1. Sr2GaSbO6 in I4/m, No. 87, missing Sr atom, Δμ at the growth limit of lowest defect ΔH_f: r²SCAN with HSE06 band edges formation energy in the +2 charge state with the Fermi level at the valence band maximum 4.46 eV, formation energy in the -1 charge state with the Fermi level at the valence band maximum 5.49 eV, formation energy in the -2 charge state with the Fermi level at the valence band maximum 6.52 eV